{"formula": "C20H20S2", "sg": "P-1", "xc": "HSE06+D3", "theoretical smallest direct gap [eV]": 3.553}
{"formula": "HgGa4P4Te", "sg": "R3m", "xc": "HSE06", "theoretical smallest direct gap [eV]": 0.376}